DFT results

Cr3RhIr4 (space group I4/mmm, #139) / DFT (r2SCAN) / stiffness coefficient c11: 425 GPa / stiffness coefficient c12: 177 GPa / stiffness coefficient c13: 179 GPa / stiffness coefficient c33: 393 GPa / stiffness coefficient c44: 217 GPa / stiffness coefficient c66: 219 GPa
BaGaSn (space group P63/mmc) / DFT (r2SCAN) / G: 28.4 GPa / Young's modulus E: 68.5 GPa / Poisson ratio (ν): 0.21 / crystal density: 5.65 g/cm3 / bulk modulus: 38.5 GPa / universal anisotropy factor AU: 0.42
TaFe4Ga (space group F-43m, #216) / DFT (r2SCAN) / number of electrons in occupied 4p states per Ga atom: 2.7 / band center ε_4p − EF of occupied Ga states: -3.93 eV
Tl5PaS5 (space group C2/m, #12) / r2SCAN+rVV10 / number of electrons in occupied 3p states per S atom: 4.5 / barycentre of the filled part of the S 3p band referenced to the valence band edge Ev: -1.95 eV